Calculated properties

PBEsol+DMFT gives Ti2InAl [#123] (under biaxial strain of -0.8% in the (100) plane) an electronic heat capacity coefficient of 11.368 mJ/(mol K²).
DFT-r2SCAN gives MnCoAl2 [#123] a C_v(50 K) of 8.4 J/(mol K), a C_v(100 K) of 37.6 J/(mol K), a C_v(200 K) of 74.0 J/(mol K), a C_v(298 K) of 86.8 J/(mol K), a C_v(600 K) of 96.4 J/(mol K) and a C_v(1000 K) of 98.4 J/(mol K).